Calculated properties

Task: estimate the r2SCAN+U result for Fe4Ti2O9 (P1) (element: O, face: (0 1 2)).
Answer: O vacancy formation energy E_vac at the surface 2.51 eV